First-principles data

Calculations on holes in marcasite-type FeP₂ [Pnnm] with HSE06 + SOC yield a Seebeck coefficient at 600 K (doping 1e+18 per cm³) of 694 μV/K, a Seebeck coefficient at 600 K (doping 1e+19 per cm³) of 496 μV/K, a Seebeck coefficient at 600 K (doping 1e+20 per cm³) of 306 μV/K and a Seebeck coefficient at 600 K (doping 1e+21 per cm³) of 154 μV/K.

With HSE06 + SOC, we obtain for electrons in BaLaAuTeSe₂ [Cmcm] a Seebeck coefficient at 900 K (doping 1e+18 per cm³) of -647 μV/K, a Seebeck coefficient at 900 K (doping 1e+19 per cm³) of -449 μV/K, a Seebeck coefficient at 900 K (doping 1e+20 per cm³) of -254 μV/K and a Seebeck coefficient at 900 K (doping 1e+21 per cm³) of -83 μV/K.

Calculations on Ta on Bi's site in BiSbTe3 [P2/m] with r²SCAN+rVV10 with HSE06 band edges (remark: further charges may be stable) yield a zero phonon line (hole capture at charge +1) of 0.37 eV, a relaxation energy (hole capture at charge +1) of 0.11 eV, an emission peak if radiative (hole capture at charge +1) of 0.26 eV and an emission width at 300 K (hole capture at charge +1) of 0.18 eV.

Calculations on holes in BOS [P1] with HSE06 + SOC yield a Seebeck coefficient at 300 K (doping 1e+18 per cm³) of 486 μV/K, a Seebeck coefficient at 300 K (doping 1e+19 per cm³) of 291 μV/K, a Seebeck coefficient at 300 K (doping 1e+20 per cm³) of 120 μV/K and a Seebeck coefficient at 300 K (doping 1e+21 per cm³) of 35 μV/K.

Calculations on CsRbHgTe [F-43m] with GW (G₀W₀@r²SCAN) yield a theoretical band gap of 3.0 eV.

Calculations on Mo₅Cr [C2/m] (+1% axial strain in the [010] direction) with r2SCAN meta-GGA yield a longest distance from Cr to its first shell of neighbours of 2.677 Å and a mean transverse strain of -0.242 %.

Calculations on a Ba-on-K substitution (Ba_K) in RbKZnGe [Amm2] (1-in-8 replacement) with r2SCAN meta-GGA (remark: doubtful) yield a net spin moment of the cell of 0.000 μB and a largest spin moment on one atom of 0.000 μB.

Calculations on Pd₂Co₅NiGe₄ [Fmm2] with MGGAC yield a density of states within about 0.4 eV of the Fermi level of 0.366 states/eV per atom, a spin polarisation near the Fermi level of -34.62 % and a largest spin moment on one atom of 1.550 μB.

Calculations on BaBe(PO₄)F [Cc] with r2SCAN meta-GGA (remark: signs depend on the cell's orientation) yield a Pockels coefficient (r33) of -2.69 pm/V, a Pockels coefficient (r53) of 1.84 pm/V, a Pockels coefficient (r23) of 1.83 pm/V, a Pockels coefficient (r62) of -1.72 pm/V, a Pockels coefficient (r21) of -1.45 pm/V and a Pockels coefficient (r31) of 1.44 pm/V.

Calculations on electrons in TlH2PO3 [Pna21] with r²SCAN + SOC yield a Seebeck coefficient at 600 K (doping 1e+18 per cm³) of -567 μV/K, a Seebeck coefficient at 600 K (doping 1e+19 per cm³) of -370 μV/K, a Seebeck coefficient at 600 K (doping 1e+20 per cm³) of -184 μV/K and a Seebeck coefficient at 600 K (doping 1e+21 per cm³) of -52 μV/K.

Calculations on ordered Mg₀.₇₅Cd₀.₂₅Se [P-43m] with r²SCAN+rVV10 and r²SCAN (remark: signs depend on the cell's orientation) yield a piezoelectric strain coefficient (d14) of 9.8 pC/N.

Calculations on La₃NiPt₂ZnSn₂ [Amm2] with r2SCAN meta-GGA yield an elastic constant (C44) of 30.7 GPa, an elastic constant (C55) of 46.8 GPa and an elastic constant (C66) of 40.4 GPa.

Calculations on Mg₄Se₃Cl₂ [Fdd2] with HSE06 hybrid DFT yield a theoretical band gap of 3.2 eV.

Calculations on Au₄In₃Si [Pmm2] with r2SCAN meta-GGA yield a field gradient Vzz (Si) of 1.54 ×10²¹ V/m².

Calculations on Sr₂PdPt [Amm2] with r²SCAN+rVV10 yield a bulk modulus of 52 GPa.

With r2SCAN meta-GGA, we obtain for Ti3W(PO4)6 [R3] (at 300 K) a lattice thermal conductivity (c) of 1.3 W/(m K).

Calculations on V₂Fe₅Pt [C222] with GGA-PBEsol (remark: doubtful) yield a density of states within about 0.4 eV of the Fermi level of 1.207 states/eV per atom, a spin polarisation near the Fermi level of -25.83 % and a largest spin moment on one atom of 1.930 μB.

With r2SCAN meta-GGA, we obtain for Sr3SeO6 [P21/c] (at 300 K) a frequency below which heat is carried (50%) of 60 cm-1 and a frequency below which heat is carried (90%) of 217 cm-1.

Calculations on Fr₂TlBr₄ [I4/mmm] with r²SCAN+rVV10 yield a daylight through a 10 nm film of 86 %, a width of hyperbolic range of 1.00 eV and a mean interband ε2 from 800 to 2500 nm of 0.00.

Calculations on the body-centered cubic W(100)/wurtzite-stannite Cu₂HgSiS₄(110) interface with r²SCAN+rVV10 with HSE06 band edges (remark: this method failed a lab check: a barrier's change between two metals on one substrate) yield an electron barrier of 0.276 eV and a hole barrier of 1.36 eV.

Calculations on AgTa₄Te₈ [R-3m] with r²SCAN+rVV10 yield a field gradient Vzz (Ag) of -0.44 ×10²¹ V/m² and a field gradient's asymmetry (Ag) of 0.00.

Calculations on a Ge-on-As substitution (Ge_As) in BaAs₂ [Pc] (2a position (0.11, 0.49, 0.24), optimal growth conditions for forming this defect) with r²SCAN+rVV10 with HSE06 band edges yield a formation energy with Fermi level in mid gap of 0.74 eV.

With r2SCAN meta-GGA, we obtain for K₂NdP₅O₁₅ [Cc] a static dielectric constant of 7.

With PET-MAD-S 1.6 (machine-learned potential), we obtain for Sr₃N₂ [C2/m] a formation energy of -0.7 eV per atom. In experiments on Sr3N2 (phase not stated), the formation enthalpy is -93.4 kcal/mol (298 K).